compound  symmetry  theory  result
Sr2NiZn2P3  P63/mmc  r²SCAN  volume of the conventional unit cell (Z = 2) 322.7 Å³
Ag2HgGeTe4  I-4, tetragonal  PET-OMAD-S (machine-learned potential)  unit cell volume (Z = 2) 504.0 Å³
Cs4Au6S5  P31m, trigonal  r2SCAN+rVV10  unit-cell volume 472.3 Å³; number of formula units Z 1
Tl2Ga2AlAs5  I-4m2, tetragonal  PET-OMAD-S (machine-learned potential)  volume of the unit cell (Z = 2) 510.9 Å³
Pb9Si  R3m, rhombohedral  PET-OMAD-S (machine-learned potential)  unit cell volume (hexagonal axes, Z = 3) 1169 Å³
GaAlN2  P3m1, trigonal  LDA  unit cell volume 42.77 Å³; number of atoms in the cell 4; volume per atom 10.69 Å³
KMg4Sb3  R-3m, rhombohedral  HSE  unit cell volume (hexagonal axes, 24 atoms) 733.5 Å³; volume per atom 30.56 Å³
K2CeThSe4  P2/m, monoclinic  r2SCAN+rVV10  volume of the unit cell 243.5 Å³; number of formula units Z 1